{"compound": "Sc2Co3", "space_group": "Immm", "method": "r2SCAN", "formation energy [eV per atom]": -0.22}
{"compound": "hafnium chromium phosphide HfCr5P3", "space_group": "P21/m", "method": "r2SCAN", "formation energy [eV per atom]": -0.57}
{"compound": "silver copper fluoride AgCu5F12", "space_group": "P-1", "method": "r2SCAN+U", "formation energy [eV per atom]": -1.78}
{"compound": "Sc-Ag compound ScAg5", "space_group": "F-43m", "method": "PET-MAD-S 1.6 (machine-learned potential)", "formation energy [eV per atom]": -0.06}
{"compound": "HfZrTiNi3PdAs4", "space_group": "Pm", "method": "r2SCAN", "formation energy [eV per atom]": -0.81}
{"compound": "thallium cerium protactinium oxide TlCePa2O8", "space_group": "I-4m2", "method": "r2SCAN", "formation energy [eV per atom]": -3.26}
{"compound": "sodium niobium nitride NaNbN2", "space_group": "R-3m", "method": "r2SCAN", "formation energy [eV per atom]": -0.99}
{"compound": "VCoGe", "space_group": "I4mm", "method": "PBEsol", "formation energy [eV per atom]": -0.21}